Crystal & Symmetry & Method & Result \\
\hline
Al$_{2}$ZnO$_{4}$ spinel & Fd-3m & PBE+D3 & cell volume (56 atoms) 534.8 Å³; volume per atom 9.550 Å³ \\
Pb$_{3}$SnIr$_{2}$ & Pn-3m & HSE06 & conventional cell volume 280.0 Å³; number of formula units Z 2; volume per atom 23.34 Å³ \\